Simulation summary

Compound & Space group & Method & Result \\
\hline
zinc-blende PdH & - & r²SCAN & cell volume 74.88 Å³; number of formula units Z 4; volume per atom 9.360 Å³ \\
Ba4Ta2O9 & #176 & r²SCAN & cell volume 531.9 Å³; number of atoms in the cell 30 \\